Simulation summary

* SnSi2 in P6/mmm: r2SCAN+D3(BJ) unit cell volume 58.95 Å³, number of atoms in the cell 3
* La2Y2BiSb in Imma: PET-MAD-S 1.6 (machine-learned potential) unit cell volume (24 atoms) 761.0 Å³
* CaTaVO6 in F-43m: GGA-PBEsol unit cell volume (Z = 4) 440.7 Å³, volume per atom 12.24 Å³
* NiCuRb2Cl6 in P-3m1: MACE-MPA-0 (machine-learned potential) unit cell volume 262.9 Å³, number of formula units Z 1
* LiCu3O2 in R-3m: r2SCAN+rVV10 unit cell volume (hexagonal axes) 224.2 Å³, number of atoms in the cell 18
* cubic SnBaO3 in Pm-3m: PBE+SOC unit cell volume 73.37 Å³, number of formula units Z 1
* CaSr in P4/mmm: PET-OMAD-S (machine-learned potential) unit cell volume 91.81 Å³, number of formula units Z 1, volume per atom 45.91 Å³
* YLaSi2 in Amm2: SCAN unit cell volume (8 atoms) 189.7 Å³
* Sn2Au2MgSr in P-3m1: rev-vdW-DF2 unit cell volume 143.7 Å³, number of atoms in the cell 6, volume per atom 23.96 Å³
* η-AuSn4 in Ccce: r²SCAN unit cell volume (Z = 4) 510.1 Å³
* RbO3I in R3m: GGA-PBEsol unit cell volume (hexagonal axes) 267.9 Å³, number of formula units Z 3
* GaRhIrTi in I-4m2: PET-OMAD-S (machine-learned potential) unit cell volume 111.6 Å³, number of atoms in the cell 8, volume per atom 13.96 Å³
* Fe8LaCa3As8 in P4/mmm: r²SCAN unit cell volume 374.0 Å³, number of atoms in the cell 20
* ScYSi2O7 in C2: GGA-PBEsol unit cell volume (22 atoms) 266.0 Å³
* Y6As5P in C2/m: r²SCAN unit cell volume (Z = 2) 585.8 Å³, volume per atom 24.41 Å³
* Nb4Zr2Hf2AgBa4Rb3O24 in Cmm2: r²SCAN unit cell volume 1111 Å³, number of atoms in the cell 80
* rock-salt RbF: r2SCAN+rVV10 unit cell volume (Z = 4) 174.5 Å³
* La4SiGeBr4 in P2/m: PBEsol+D3 unit cell volume 311.8 Å³, number of formula units Z 1
* FeCuF6 in R-3: HSE unit cell volume (hexagonal axes) 302.9 Å³, number of atoms in the cell 24
* PdKCsF6 in F-43m: GGA-PBEsol unit cell volume (Z = 4) 655.3 Å³, volume per atom 18.20 Å³
* CH2PN in Cm: r2SCAN+D4 unit cell volume 165.5 Å³, number of formula units Z 2, volume per atom 16.55 Å³
* NiPtLaSi in R3m: r2SCAN+rVV10 unit cell volume (hexagonal axes, Z = 3) 225.1 Å³, volume per atom 18.76 Å³
* NbZrPb2O6 in R3m: GGA-PBEsol unit cell volume (hexagonal axes) 414.9 Å³, number of formula units Z 3
* Cu2InYTe4 in P2/m: r²SCAN unit cell volume (Z = 1) 225.5 Å³